First-principles data

* sulvanite-type VCu3Se4: r2SCAN bulk elastic modulus 40 GPa
* BiYBa2O6 (C2/m): r2SCAN convex hull distance ΔE_hull 0.0 meV/atom, cohesive energy 5.43 eV per atom, ρ 7.00 g/cm3, ΔHf (incl. SOC) -2.627 eV per atom
* SrCrVO5 (C2/c): HSE06 clamped-ion dielectric permittivity ε(∞) 4.23, refr. index 2.06, Δn 0.137, below-gap reflectance 0.119, electronic dipole polarizability 12.7 Å³ per formula unit
* CsAsOF4 (P21/c): HSE06 computed band-gap energy 6.42 eV
* Ir2ScY (102) (P4/mmm), top layer Ir, then YSc: r2SCAN isotropic part of the surface stress tensor (positive for tension) 2.6 N/m
* AuY4AsSe2 (P2/m): LDA computed band-gap energy 0.00 eV
* PdTl2Rb2O6 (C2/m): r2SCAN second-order elastic constant C44 16.1 GPa, second-order elastic constant C55 21.0 GPa, second-order elastic constant C66 43.7 GPa, second-order elastic constant C15 -5.7 GPa, second-order elastic constant C25 0.2 GPa, second-order elastic constant C35 -5.5 GPa
* cubic BeSe(111)A with a wurtz-stannite Cu2ZnSiS4(010) overlayer: r2SCAN+rVV10 W_sep 0.641 J/m^2, shortest interatomic distance across the interface 2.17 angstrom, interfacial dipole -0.182 eV